Simulation summary

## Rh2Sn/GaN (000-1) Schottky junction
r2SCAN results
specific interfacial energy: 1.78 J/m^2

## cubic Ba2MgWO6 (110)/cubic InP (110)
r²SCAN+rVV10 results
ideal work of separation: 0.70 J/m^2
shortest distance across the interface: 2.16 angstrom
interface dipole potential step ΔV: -0.98 eV

## tetragonal TiCo2Cu (P4/mmm)
r2SCAN results
μ_Ti: -0.50 μ_B
μ_Co: 0.91 μ_B

## orthorhombic GdNiSn (Pnma)
r2SCAN results
gadolinium 5d density of states at the Fermi energy per eV per gadolinium atom: 0.63
gadolinium 4f density of states at the Fermi energy per eV per gadolinium atom: 0.039
nickel 3d density of states at the Fermi energy per eV per nickel atom: 0.61
tin 5s density of states at the Fermi energy per eV per tin atom: 0.028
tin 5p density of states at the Fermi energy per eV per tin atom: 0.46

## orthorhombic ordered Mg0.5Cd0.5Te (Pmn2_1), neutral magnesium vacancy defect, 32-atom simulation cell
HSE06 results
remark: doubtful: the run may have ended in a false, metastable or unconverged electronic or spin state
calculated energy of the lowest unoccupied state relative to the highest occupied state: 0.000 eV

## KTl2PuF6 (P-1)
r²SCAN+U results
avg. Bader vol. (K): 19.2 Å³
avg. Bader vol. (Tl): 32.1 Å³
avg. Bader vol. (Pu): 19.0 Å³
avg. Bader vol. (F): 17.2 Å³

## hexagonal Ba5(PO4)3Br (P6_3/m), at 300 kelvin
r2SCAN results
grain-interior phonon thermal conductivity parallel to a at 100 nm grain size: 0.84 W/(m·K)
intragranular κ_lat along the b axis (grain size 100 nm): 0.84 W/(m·K)
c-axis lattice thermal conductivity of a single 100 nm grain: 1.0 W/(m·K)

## cubic La3Sb5O12 (I-43m)
r2SCAN results
density ρ: 5.77 g cm⁻³
energy relative to competing phases: -44 meV atom⁻¹
cohesive energy E_c: 5.30 eV atom⁻¹

## monoclinic C18H14BrNO (P2_1)
HSE06 results
calculated bandgap: 2.47 eV

## cubic BN (F-43m), carbon atom occupying a boron lattice site
HSE06 results
remark: shallow levels aren't counted
highest stable charge state: 1 e
min. stable charge state: -1 e

## trigonal Cs3BiV2O8 (P-3m1)
r2SCAN results
formation energy from the elements: -2.30 eV atom⁻¹

## hexagonal Zr6RuTe2 (P-62m)
r2SCAN results
real part ε_1 of the complex permittivity for 633 nm light: 2.3
imaginary relative permittivity (2nk) at 633 nm: 23

## TiW2 (P-3m1)
r2SCAN results
calculated bandgap: 0.00 eV

## monoclinic Rb3Pu(PO4)2 (C2/m)
r2SCAN results
average volume per atom: 16.9 Å³/atom

## BaPbTi2O6 (P4mm), 1 + 1 superlattice
LDA results
average volume per atom: 12.0 Å³/atom

## tetragonal KAu3In4 (P4/mmm)
Eliashberg theory (on r²SCAN's linear response, with PBEsol's spin-orbit correction) results
γ (r2SCAN, with SOC correction if any): 11.74 mJ/(mol K²)
superconducting transition temperature from anisotropic Eliashberg theory in r2SCAN, including any correction for spin-orbit coupling: 0.6 K
electron-phonon mass enhancement parameter λ: 0.54
isotropic Eliashberg T_c: 0.6 K
clean-limit London penetration depth (r2SCAN, with any spin-orbit correction): 47 nm
clean-limit coherence length (r2SCAN, with any SOC correction): 1133 nm